Computed values

r²SCAN run on Pd3SnO6 in Cmmm finished: energy above hull (E_hull) = 114 meV/atom, E_coh = 4.08 eV/atom, D(EF) = 0.35 per eV per atom, unrenormalised electronic heat capacity coefficient = 8.3 mJ/(mol K²), mass density = 7.58 g/cm3, DFT+SOC formation energy = -0.819 eV/atom
r²SCAN run on MgBeSn2P4 in I-4, #82 finished: constant-volume heat capacity at 50 K = 36.8 J/(mol K), constant-volume heat capacity at 100 K = 83.2 J/(mol K), constant-volume heat capacity at 200 K = 144.8 J/(mol K), constant-volume heat capacity at 298 K = 170.4 J/(mol K), constant-volume heat capacity at 600 K = 191.2 J/(mol K), constant-volume heat capacity at 1000 K = 196.8 J/(mol K)
r²SCAN run on AgCu3S3 in R-3, #148 finished: energy above hull (E_hull) = 66 meV/atom, E_coh = 3.53 eV/atom, D(EF) = 0.77 per eV per atom, unrenormalised electronic heat capacity coefficient = 12.67 mJ/(mol K²), mass density = 5.49 g/cm3
PBEsol+DMFT run on V3InN in Pm-3m, #221 finished: electronic specific heat coefficient Cel/T = 29.950 mJ/(mol K²)
r²SCAN run on La3Mo2N6 in I4/mmm, #139 finished: energy above hull (E_hull) = 53 meV/atom, E_coh = 5.96 eV/atom, D(EF) = 0.38 per eV per atom, unrenormalised electronic heat capacity coefficient = 10.0 mJ/(mol K²), mass density = 7.19 g/cm3
r²SCAN run on Mg3Au2Ga4 in C2/m, #12 finished: energy above hull (E_hull) = 22 meV/atom, E_coh = 2.92 eV/atom, D(EF) = 0.29 per eV per atom, unrenormalised electronic heat capacity coefficient = 6.12 mJ/(mol K²), mass density = 7.47 g/cm3, DFT+SOC formation energy = -0.338 eV/atom
r²SCAN run on Ca4MgAu in F-43m, #216 finished: constant-volume heat capacity at 50 K = 64.8 J/(mol K), constant-volume heat capacity at 100 K = 114.6 J/(mol K), constant-volume heat capacity at 200 K = 139.2 J/(mol K), constant-volume heat capacity at 298 K = 144.6 J/(mol K), constant-volume heat capacity at 600 K = 148.2 J/(mol K), constant-volume heat capacity at 1000 K = 149.4 J/(mol K)
r²SCAN run on Eu3Pd4P4 in Pmmm, #47 finished: energy above hull (E_hull) = 0.0 meV/atom, E_coh = 4.44 eV/atom, D(EF) = 0.74 per eV per atom, unrenormalised electronic heat capacity coefficient = 19.2 mJ/(mol K²), mass density = 8.00 g/cm3
r²SCAN run on Lu3Ru2Pd in P4/mmm finished: energy above hull (E_hull) = 0.0 meV/atom, E_coh = 5.64 eV/atom, D(EF) = 0.35 per eV per atom, unrenormalised electronic heat capacity coefficient = 4.98 mJ/(mol K²), mass density = 12.35 g/cm3
r²SCAN run on Y2CoPt4Ga3 in P-4m2, #115 finished: energy above hull (E_hull) = 72 meV/atom, E_coh = 5.35 eV/atom, D(EF) = 0.46 per eV per atom, unrenormalised electronic heat capacity coefficient = 10.8 mJ/(mol K²), mass density = 11.34 g/cm3, DFT+SOC formation energy = -0.911 eV/atom
PBEsol+DMFT run on Cr2Rh3 in I4/mmm, #139 finished: electronic specific heat coefficient Cel/T = 16.430 mJ/(mol K²)
r2SCAN, harmonic, at constant volume run on NaHgAsO4 in Cmcm, #63 finished: harmonic heat capacity CV at 298 K (r2SCAN) = 136.5 J/(mol K)
r2SCAN+rVV10 run on 6R-TaSe2 in R3m, #160 finished: constant-volume heat capacity at 50 K = 22.2 J/(mol K), constant-volume heat capacity at 100 K = 48.6 J/(mol K), constant-volume heat capacity at 200 K = 66.3 J/(mol K)
PBEsol+DMFT run on TaNbAu in P4/nmm, #129, at the lattice parameters of TaNbPd finished: electronic specific heat coefficient Cel/T = 4.998 mJ/(mol K²)
PBEsol+DMFT run on ZrNiCdAl in P-6m2, #187 finished: electronic specific heat coefficient Cel/T = 4.644 mJ/(mol K²)
PBEsol, harmonic run on Pa3Te in Pm-3m, #221, at: R finished: edge ratio ν_high/ν_low of the lowest-frequency vibrational band gap calculated with PBEsol (1 if no gap opens) = 1.11, phonon zero-point energy (ZPE) with the PBEsol functional = 20.9 meV/atom, vibrational entropy at 298 K (PBEsol) = 167.2 J/(mol K), frequency ω_min of the lowest-lying phonon branch at the high-symmetry point R (GGA-PBEsol, imaginary shown as negative) = 24 1/cm
r²SCAN run on L12 TaCo3 in Pm-3m finished: vibrational entropy S_vib at T = 50 K = 6.4 J/(mol K), vibrational entropy S_vib at T = 100 K = 31.2 J/(mol K), vibrational entropy S_vib at T = 200 K = 80.8 J/(mol K), vibrational entropy S_vib at T = 298 K = 116.4 J/(mol K), vibrational entropy S_vib at T = 600 K = 183.2 J/(mol K), vibrational entropy S_vib at T = 1000 K = 233.6 J/(mol K)
PBEsol+DMFT run on YNb2B6 in P6/mmm, #191 finished: electronic specific heat coefficient Cel/T = 5.265 mJ/(mol K²)
PBEsol+DMFT run on CoPd2Ni2 in I4mm finished: electronic specific heat coefficient Cel/T = 133.25 mJ/(mol K²)
r²SCAN run on Sc3CuO in Pm-3m, #221 finished: energy above hull (E_hull) = 106 meV/atom, E_coh = 5.14 eV/atom, D(EF) = 0.75 per eV per atom, unrenormalised electronic heat capacity coefficient = 8.80 mJ/(mol K²), mass density = 4.41 g/cm3
PBEsol+DMFT run on RuCo3 (11-20) surface in P-6m2, #187, 3.8 Å thick film finished: electronic specific heat coefficient Cel/T = 134.88 mJ/(mol K²)
harmonic phonons (r2SCAN, with PBEsol+U's Born charges) run on Na2MnGeO4 in Pc finished: high-to-low edge ratio of the lowest-lying vibrational band gap at the r2SCAN level (1 if no gap opens) = 1.03, zero-point vibrational energy (ZPVE) from the r2SCAN meta-GGA = 61.1 meV/atom, r²SCAN-calculated S_vib at 298 K = 176.8 J/(mol K), harmonic heat capacity CV at 298 K (r2SCAN) = 157.6 J/(mol K)
r²SCAN run on Ba2Ir3ZnSn4 in P-4m2, #115 finished: energy above hull (E_hull) = 93 meV/atom, E_coh = 4.44 eV/atom, D(EF) = 0.69 per eV per atom, unrenormalised electronic heat capacity coefficient = 16.3 mJ/(mol K²), mass density = 9.70 g/cm3, DFT+SOC formation energy = -0.432 eV/atom
PBEsol+DMFT run on CoNi2 in I4/mmm, #139, biaxially strained by +1% in the (001) plane, cell otherwise fixed finished: electronic specific heat coefficient Cel/T = 77.91 mJ/(mol K²)
PBEsol+DMFT run on Pt4NiGa (100) surface in Cmmm, #65, 7.8 Å thick film finished: electronic specific heat coefficient Cel/T = 25.344 mJ/(mol K²)
PBEsol+DMFT run on Ni3Cd in I4/mmm, #139, at the lattice parameters of Ni3Zn finished: electronic specific heat coefficient Cel/T = 28.636 mJ/(mol K²)
r²SCAN run on Mo6ZnSi in Pm-3, #200 finished: energy above hull (E_hull) = 3 meV/atom, E_coh = 5.16 eV/atom, D(EF) = 0.40 per eV per atom, unrenormalised electronic heat capacity coefficient = 7.60 mJ/(mol K²), mass density = 9.42 g/cm3
r²SCAN run on Y2RhAu3Ga4 in P-4m2, #115 finished: energy above hull (E_hull) = 48 meV/atom, E_coh = 4.25 eV/atom, D(EF) = 0.43 per eV per atom, unrenormalised electronic heat capacity coefficient = 10.0 mJ/(mol K²), mass density = 10.12 g/cm3, DFT+SOC formation energy = -0.742 eV/atom
r2SCAN+rVV10 run on Bi3TeS2 in P-3m1, #164 finished: energy above hull (E_hull) = 36 meV/atom, E_coh = 3.01 eV/atom, D(EF) = 0.04 per eV per atom, unrenormalised electronic heat capacity coefficient = 0.60 mJ/(mol K²), mass density = 7.54 g/cm3, DFT+SOC formation energy = -0.214 eV/atom
r2SCAN+rVV10 run on Y3Bi2Se in P-3m1, #164 finished: energy above hull (E_hull) = 18 meV/atom, E_coh = 4.89 eV/atom, D(EF) = 0.28 per eV per atom, unrenormalised electronic heat capacity coefficient = 4.02 mJ/(mol K²), mass density = 7.40 g/cm3, DFT+SOC formation energy = -1.407 eV/atom
r²SCAN run on Ti2Pd3Pt in Cmmm, #65 finished: energy above hull (E_hull) = 86 meV/atom, E_coh = 5.25 eV/atom, D(EF) = 0.48 per eV per atom, unrenormalised electronic heat capacity coefficient = 6.84 mJ/(mol K²), mass density = 11.18 g/cm3, DFT+SOC formation energy = -0.682 eV/atom
r²SCAN run on mu-Nb6Ni7 finished: energy above hull (E_hull) = 17 meV/atom, E_coh = 5.69 eV/atom, D(EF) = 0.80 per eV per atom, unrenormalised electronic heat capacity coefficient = 24.6 mJ/(mol K²), mass density = 9.02 g/cm3